compound, space group, theory, remark, result
MnTe, I-4m2, GGA-PBEsol, -, unit cell volume 114.8 Å³; number of formula units Z 2
hcp Cd, P63/mmc, GGA-PBEsol, -, unit cell volume (2 atoms) 42.18 Å³
BaV2F6, P-31m, SevenNet-l3i5 (machine-learned potential), not the ground state, unit cell volume 155.5 Å³; number of atoms in the cell 9; volume per atom 17.28 Å³
InI, Cmcm, PET-OMAD-S (machine-learned potential), -, unit cell volume 276.0 Å³; number of atoms in the cell 8
Hf4TiO10, C2/m, GGA-PBEsol, -, unit cell volume (30 atoms) 308.3 Å³
K8Li6Be6GeF30, P3, r2SCAN+rVV10, -, unit cell volume (Z = 1) 785.4 Å³
PtAl, P3m1, PET-OMat-S (machine-learned potential), -, unit cell volume (Z = 4) 123.7 Å³; volume per atom 15.46 Å³
AgLiWO4, I-4, GGA-PBEsol, -, unit cell volume 217.9 Å³; number of formula units Z 2
delta-MoN, P63mc, r²SCAN, -, unit cell volume (Z = 8) 160.6 Å³
Al2SeTe2, R-3m, DFT-LDA, -, "unit cell volume (hexagonal axes, Z = 3) 370.6 Å³; volume per atom 24.71 Å³"
CaPd3Cu8, P3m1, r²SCAN, -, unit cell volume 161.8 Å³; number of atoms in the cell 12
Ba2SnS3, P-3m1, PET-OMAD-S (machine-learned potential), -, unit cell volume 175.7 Å³; number of atoms in the cell 6
Y2RuO6, P21/c, r²SCAN, -, unit cell volume (18 atoms) 230.2 Å³
Cu2Ni3SbO8, R-3m, CHGNet 0.3.0 (machine-learned potential), -, "unit cell volume (hexagonal axes, Z = 3) 456.6 Å³"
Cu5AlSi, C2/m, r²SCAN, -, unit cell volume (Z = 4) 342.2 Å³
NbRu5Al4, P4/mmm, PET-OMAD-S (machine-learned potential), -, unit cell volume (10 atoms) 136.7 Å³
MnTe2, Pnnm, r²SCAN, -, unit cell volume 171.1 Å³; number of atoms in the cell 6; volume per atom 28.52 Å³
Cs3Cu2I5, Pnma, revPBE+D3, -, unit cell volume (40 atoms) 1693 Å³
rock-salt ZrB, Fm-3m, r²SCAN, -, unit cell volume (Z = 4) 118.6 Å³; volume per atom 14.82 Å³
YCoAl5, P4/mmm, r²SCAN, -, unit cell volume 119.4 Å³; number of atoms in the cell 7; volume per atom 17.06 Å³
MnFe3, P4/mmm, GGA-PBE, -, unit cell volume (4 atoms) 45.04 Å³
TiGaSi, Cmcm, DFT-LDA, -, unit cell volume (Z = 4) 172.1 Å³
LaYNi4In2, P-6m2, GGA-PBEsol, -, unit cell volume (Z = 1) 144.7 Å³; volume per atom 18.09 Å³
Li2Tc4O9, P-3c1, r²SCAN, -, unit cell volume (Z = 2) 315.6 Å³
Y2O3, R-3c, MACE-MPA-0+D3(BJ) (machine-learned potential), -, unit cell volume (hexagonal axes) 440.1 Å³; number of atoms in the cell 30
inverse perovskite Sm3InN, -, GGA-PBE, -, unit cell volume 125.6 Å³; number of formula units Z 1
Np, P4/nmm, r²SCAN, -, unit cell volume 72.58 Å³; number of atoms in the cell 4; volume per atom 18.15 Å³
Ba2SrCa7Cd2, I4mm, r²SCAN, -, unit cell volume 1013 Å³; number of formula units Z 2
Na3Pr2YO6, C2/c, r2SCAN+rVV10, -, unit cell volume 1422 Å³; number of formula units Z 8
cubic PbTiO3, -, DFT-LDA, -, unit cell volume 58.73 Å³; number of atoms in the cell 5
C10H8Ag3ClN2O4S2, C2/c, r2SCAN+rVV10, -, unit cell volume (120 atoms) 1416 Å³
Al4PAs2Sb, P-4m2, r²SCAN, -, unit cell volume 190.1 Å³; number of formula units Z 1